Calculated properties

compound, space group, system, theory, result
Sr2InTaO6, C2/m, In on Sr's site, DD-RSH-CAM, transition level above valence band (+1/-1) 4.14 eV; transition level below conduction band (+1/-1) 2.97 eV; transition level above valence band (-1/-3) 5.92 eV; transition level below conduction band (-1/-3) 1.18 eV
In2Si2Ti5, #64, -, DFT (r2SCAN), "electrons per atom (filled shells, Ti 3d) 3.0; band centre from the Fermi level (filled shells, Ti 3d) -1.52 eV; electrons per atom (filled shells, In 5s) 1.2; band centre from the Fermi level (filled shells, In 5s) -5.85 eV; electrons per atom (filled shells, In 5p) 2.4; band centre from the Fermi level (filled shells, In 5p) -2.36 eV"
CuNa2O8Se2, #2, -, hybrid DFT (HSE06), sizes of the largest moments within atomic spheres (Cu) 0.76 μB
β-Ta2N(11-2-1)/tetragonal SrO2(001) interface, -, -, r2SCAN+rVV10, shortest distance across 1.88 Å; interface dipole 0.41 eV